DFT results

When Ni2BaSi2O7 (Cmcm, #63) is calculated with PBE+U, the magnetic moment is 0.00 μB/formula unit.
We ran r2SCAN on ZnPtRhMn (F-43m, #216) and found that its magnetic moment is 0.00 μB/formula unit.
When In8SbP7 (F-43m, #216) is calculated with r2SCAN, the magnetic moment is 0.00 μB/formula unit.
We ran r2SCAN on Ba24Zr3RuO31S (P4mm) and found that its magnetic moment is 0.00 μB/formula unit.
We ran r2SCAN on Ne2LuInF6 (Fm-3m, #225) and found that its magnetic moment is 0.00 μB/formula unit.
When Mn4Ac6P4O7 (P-4m2, #115) is calculated with r2SCAN, the magnetic moment is 0.00 μB/formula unit.
We ran r2SCAN on Be2BaSi2O7 (Pmn2_1, #31) and found that its magnetic moment is 0.00 μB/formula unit.
We ran r2SCAN on Ga6La4O15 (Ima2, #46) and found that its magnetic moment is 0.00 μB/formula unit.
When CuB2C8N8 (C2/m, #12) is calculated with PBEsol+D3, the magnetic moment is 1.00 μB/formula unit.
We ran r2SCAN+rVV10 on Mg3Sb2As4 (I4_122, #98) and found that its magnetic moment is 0.00 μB/formula unit.
We ran r2SCAN+rVV10 on HgCu2O4 (P-1, #2) and found that its magnetic moment is 0.00 μB/formula unit.
When Sr2LiAsSe (P6_3/mmc, #194) is calculated with r2SCAN+rVV10, the magnetic moment is 0.00 μB/formula unit.
When Ni3S2 (R32) is calculated with r2SCAN, the magnetic moment is 0.00 μB/formula unit.
When α-Fe2O3 (R-3c, #167) is calculated with vdW-DF-cx (remark: other calculations of this phase find no net moment), the magnetic moment is 7.26 μB/formula unit.
We ran r2SCAN on PbO (P4/nmm, #129) and found that its magnetic moment is 0.00 μB/formula unit.
When AlGeO3 (P-31m) is calculated with r2SCAN, the magnetic moment is 0.00 μB/formula unit.
We ran r2SCAN+rVV10 on Zn2SrAs2 (Pnma, #62) and found that its magnetic moment is 0.00 μB/formula unit.
When Al3MnLi3O7 (R3m, #160) is calculated with r2SCAN+U, the magnetic moment is 0.00 μB/formula unit.
We ran r2SCAN on AlY3GeSi4 (I4_1md, #109) and found that its magnetic moment is 0.00 μB/formula unit.
We ran PBE on VFeO4 (F222, #22) and found that its magnetic moment is 0.00 μB/formula unit.
When Ge3Se7 (Cc) is calculated with r2SCAN, the magnetic moment is 0.00 μB/formula unit.
We ran r2SCAN+U+rVV10 on TlHgMn2Cl8 (P-1) and found that its magnetic moment is 9.0 μB/formula unit.
When Ru3Th (R-3m, #166) is calculated with r2SCAN, the magnetic moment is 0.00 μB/formula unit.
When VCrMg6O8 (P4/mmm, #123) is calculated with r2SCAN+U, the magnetic moment is 0.00 μB/formula unit.
When Zn3Cu2S4 (Cm, #8) is calculated with r2SCAN+rVV10, the magnetic moment is 0.00 μB/formula unit.
When RbTiCl3 (Cmcm) is calculated with r2SCAN+U+rVV10, the magnetic moment is 0.00 μB/formula unit.
We ran r2SCAN on Al4GeO8 (F-43m) and found that its magnetic moment is 0.00 μB/formula unit.
We ran PBE on TcScB2 (Amm2, #38) and found that its magnetic moment is 0.00 μB/formula unit.
When GaCuGeTe4 (I-4, #82) is calculated with r2SCAN, the magnetic moment is 0.00 μB/formula unit.
When LaTe3 (Pm-3m, #221) is calculated with PBE, the magnetic moment is 0.00 μB/formula unit.
When PdHgCs2F6 (I4/mmm, #139) is calculated with r2SCAN, the magnetic moment is 0.00 μB/formula unit.
We ran r2SCAN on Si3Te2O12 (R-3, #148) and found that its magnetic moment is 0.00 μB/formula unit.